Calculated properties

HSE06 run on Cd2OTe (I-42d, No. 122) finished: theoretical band-gap energy = 0.5 eV